Simulation summary

| compound | symmetry | functional | remark | result |
|---|---|---|---|---|
| rhombohedral Y3Sc2In2N7 | R-3m | DFT-PBEsol | - | Debye temperature from elastic constants 583.9 K |
| hexagonal Mg2Rh12B7 | P-6 | DFT (r2SCAN) | - | occupation n_4d per Rh atom 8.2; centroid of the occupied Rh 4d PDOS (E_F = 0) -3.11 eV; occupation n_2p per B atom 2.4; centroid of the occupied B 2p PDOS (E_F = 0) -4.42 eV |
| orthorhombic EuTiN2 | Pmmn | DFT (r2SCAN) | - | α_s (opaque sample) 72 %; visible transmittance T_vis at a film thickness of 10 nm 63 %; hyperbolic bandwidth 0.00 eV; mean imaginary part of the interband dielectric function from 800 to 2500 nm 9.4 |
| tetragonal MgFeGa | P4/nmm | DFT (r2SCAN) | - | worst-axis ρ_0λ 15.4 ×10⁻¹⁶ Ω m²; spin polarization of the current 61 % |
| Ag(001) on SnO2(100) (rutile structure) | - | r²SCAN+rVV10 | this method failed a lab check: a work of adhesion's change between two substrates | work of separation (WoS) 0.99 J/m^2; metal–substrate work of adhesion W_a (not exceeding 2σ_metal) 0.99 J/m^2; equilibrium contact angle 104 ° |
| Sb2Te2S | R-3m | r²SCAN+rVV10 | - | crystal density 5.88 g/cm^3; formation energy with respect to competing phases 2 meV/atom; cohesion energy 2.92 eV atom⁻¹ |
| rhombohedral Sr4Ce3NpN8 | R-3m | DFT (r2SCAN) | - | m* of holes parallel to the (001) plane 12 m₀; hole mass parallel to the c-axis 6.2 m₀ |
| monoclinic Cu2SiS3 | Cc | DFT (r2SCAN) | - | specific heat at constant volume at 298 K 0.520 J/g·K |
| SrZn5 | Pnma | DFT (r2SCAN) | - | real permittivity ε′ at 633 nm -2.1; imaginary part of the dielectric function at 633 nm 29 |
| orthorhombic MnPd3Ge2 | Pnma | DFT (r2SCAN) | - | cell volume per atom 15.1 A^3/atom |
| amorphous Al34Ti13Te53 oxide | - | r²SCAN+rVV10 | a learned potential made the glass | volumetric mass density 4.67 g/cm^3 |
| monoclinic MgPb3Hg2Te6 | C2 | PET-OMat-S (machine-learned potential) | without LO-TO splitting | maximum zone-center phonon frequency (no LO-TO splitting) 212 cm-1 |